| formula | symmetry | theory | remark | result |
|---|---|---|---|---|
| Pb1 Te4 Zn3 | R3m | r²SCAN | - | unit cell volume (hexagonal axes) 777.6 Å³; number of formula units Z 3 |
| B1 F2 | P21/c | r²SCAN+rVV10 | doubtful: two programs disagree under rev-vdW-DF2 | unit cell volume 144.0 Å³; number of formula units Z 4 |
| LaInHgSe3 | Cmcm | r²SCAN | - | unit cell volume (24 atoms) 717.2 Å³ |
| gallium phosphide | P42/mnm | r²SCAN | - | unit cell volume 170.7 Å³; number of atoms in the cell 8 |
| C11H6AgNO4 | P-1 | r²SCAN+rVV10 | - | unit cell volume 451.3 Å³; number of formula units Z 2 |
| Ga4 Li4 S4 Se1 Te3 | P1 | r²SCAN | - | unit cell volume 381.9 Å³; number of atoms in the cell 16; volume per atom 23.87 Å³ |
| I4 Mg1 Pb1 | P2/m | r²SCAN+rVV10 | - | unit cell volume 231.0 Å³; number of atoms in the cell 6; volume per atom 38.50 Å³ |
| F6 Ni1 Tl1 | P-1 | PBE+U | - | unit cell volume 113.5 Å³; number of formula units Z 1 |
| Mg3AuCd2 | Cmmm | r²SCAN | - | unit cell volume 234.2 Å³; number of atoms in the cell 12 |
| Ru2PtAg | P3m1 | PET-MAD-S 1.6 (machine-learned potential) | - | unit cell volume (Z = 3) 178.2 Å³ |
| Ni1 Ru6 V5 | Immm | r²SCAN | - | unit cell volume 315.8 Å³; number of atoms in the cell 24 |
| Al1 B2 P3 | I-4m2 | PBEsol | - | unit cell volume (12 atoms) 170.2 Å³; volume per atom 14.19 Å³ |
| Nb1 O8 Ti1 V2 | Pm | MACE-MPA-0 (machine-learned potential) | - | unit cell volume (Z = 1) 215.8 Å³ |
| Mg1 O2 Zn1 | P-3m1 | PBEsol | - | unit cell volume 114.4 Å³; number of atoms in the cell 12 |
| Ruddlesden-Popper Sr2SnO4 | I4/mmm | r²SCAN | - | unit cell volume (Z = 2) 208.9 Å³ |
| C7 Pb1 Si6 | R3m | PET-MAD-S 1.6 (machine-learned potential) | - | unit cell volume (hexagonal axes, Z = 3) 479.7 Å³ |